At the OFR2 level, Cs₂TeCl₄Br₂ in I4/mmm, tetragonal shows a cell volume V (18 atoms) of 582.2 Å³.
According to PBEsol, BaTa₂O₃(AsO₄)₂ in R3̄c, rhombohedral has a cell volume V (hexagonal axes) of 1403 Å³ and a number of formula units Z of 6.
According to EAM (force field), TiPt₃CuAg in Pm, monoclinic (remark: doubtful: it relaxed to a cell whose proportions differ from the given one's by over 8%) has a cell volume V (Z = 1) of 88.59 Å³.
At the PBEsol level, BaYTe₂ in P4/mmm, tetragonal shows a cell volume V (4 atoms) of 136.4 Å³.
According to r2SCANh, lacunar spinel GaV4Se8 in F-43m has a cell volume V (52 atoms) of 1101 Å³.
At the HSE06 level, RhCuAl2 in Fm-3m shows a cell volume V of 211.5 Å³, a number of atoms in the cell of 16 and a volume per atom of 13.22 Å³.
According to r²SCAN, MnTaO₄ in P2₁/c, monoclinic has a cell volume V (Z = 2) of 133.0 Å³ and a volume per atom of 11.08 Å³.
At the PBEsol level, AlB2-type ThNi₂ shows a cell volume V (Z = 1) of 52.91 Å³ and a volume per atom of 17.64 Å³.
At the PBEsol level, InGaAlN₃ in Cc, monoclinic shows a cell volume V of 294.2 Å³ and a number of atoms in the cell of 24.
According to r2SCAN+rVV10, Cu5Se3 in P21212 has a cell volume V (Z = 4) of 529.6 Å³.
According to PW91, In₂AlPSb₂ in P3m1, trigonal has a cell volume V (Z = 1) of 187.8 Å³.
According to r²SCAN, MnCo₂Ga₈ in P4/mmm, tetragonal has a cell volume V of 177.8 Å³, a number of formula units Z of 1 and a volume per atom of 16.16 Å³.
According to PET-OMat-S (machine-learned potential), YNiAlGa in Cmc2₁, orthorhombic has a cell volume V (16 atoms) of 281.3 Å³.
At the r2SCAN+U level, Mn3Cr2F12 in R-3 shows a cell volume V (hexagonal axes) of 644.6 Å³ and a number of formula units Z of 3.
At the r²SCAN level, GeSb2Se2Te2 in I-4m2 shows a cell volume V of 411.8 Å³, a number of formula units Z of 2 and a volume per atom of 29.41 Å³.
According to r²SCAN, Ca₂Pd₈As in P4/mmm, tetragonal has a cell volume V of 185.9 Å³ and a number of atoms in the cell of 11.
At the r²SCAN level, SnO₂ in Fd3̄m, cubic shows a cell volume V (48 atoms) of 715.4 Å³ and a volume per atom of 14.90 Å³.
At the SOGGA level, Ba₃NiN₂O in P4/mmm, tetragonal shows a cell volume V of 142.9 Å³, a number of formula units Z of 1 and a volume per atom of 20.42 Å³.
At the MACE-MPA-0 (machine-learned potential) level, MgCd₂ZnO₄ in Cm, monoclinic shows a cell volume V (16 atoms) of 232.8 Å³.
According to LDA, CoAuP in P4/nmm has a cell volume V (Z = 2) of 79.25 Å³.
According to r²SCAN, Bi2YInO6 in Pc has a cell volume V of 295.6 Å³ and a number of atoms in the cell of 20.
At the r²SCAN level, ZnGa2SnN4 in I-42m shows a cell volume V (16 atoms) of 197.9 Å³.
According to PET-OMat-S (machine-learned potential), GaAl2N3 in P3m1 has a cell volume V (Z = 1) of 66.09 Å³.
According to HSE06, BaMgS₂O₈ in R3̄, rhombohedral has a cell volume V (hexagonal axes, 36 atoms) of 462.5 Å³.
At the MS2 level, CuAu-ordered Ga₂AsSb shows a cell volume V of 102.7 Å³ and a number of formula units Z of 1.
At the PET-OMat-S (machine-learned potential) level, ThCr2Si2-type BaPd₂As₂ shows a cell volume V (10 atoms) of 216.3 Å³.
At the PET-MAD-S 1.6 (machine-learned potential) level, HfScNbB₆ in P6̄m2, hexagonal shows a cell volume V of 86.87 Å³ and a number of atoms in the cell of 9.
At the optB86b-vdW level, pyrite CoS₂ shows a cell volume V of 164.3 Å³ and a number of formula units Z of 4.
According to GFN1-xTB (tight binding), NaCl-type TiS has a cell volume V of 133.1 Å³ and a number of formula units Z of 4.
According to r²SCAN, ScYN₂ in P4/mmm, tetragonal has a cell volume V (Z = 1) of 52.52 Å³.
At the r2SCAN+SOC level, LuTi₂Ga₄ in I4/mmm, tetragonal shows a cell volume V of 239.8 Å³ and a number of formula units Z of 2.
According to PBEsol, body-centered tetragonal ZnO has a cell volume V of 99.26 Å³, a number of formula units Z of 4 and a volume per atom of 12.41 Å³.